Simulation summary

Cl₆NiRu (#146), double counting: following, kelvin: 600
functional: PBEsol+DMFT at 600 K, paramagnetic
largest PM-state long-lived site magnetic moment along one axis calculated with DMFT: 1.80 Bohr magnetons
maximum instantaneous local moment along a single axis (DMFT): 2.13 Bohr magnetons

Mo₆NiTe₆ (#12), double counting: fixed, bands: r2scan, kelvin: 600
functional: r2SCAN+DMFT at 600 K with a fixed double counting, paramagnetic
largest PM-state long-lived site magnetic moment along one axis calculated with DMFT: 0.72 Bohr magnetons